| Crystal | Space group | measured | Method | Result |
|---|---|---|---|---|
| CsYP2Se7 | C2 | - | r2SCAN+rVV10 | energy above the ground-state hull 37 meV atom⁻¹; atomization energy per atom 3.67 eV atom⁻¹; ρ_calc 4.16 g/cc |
| low clinoferrosilite (ferrous metasilicate) | - | density = 3.9 g/cm³ (clinoferrosilite) | r2SCAN+U | energy above the ground-state hull 0.0 meV atom⁻¹; ρ_calc 3.97 g/cc |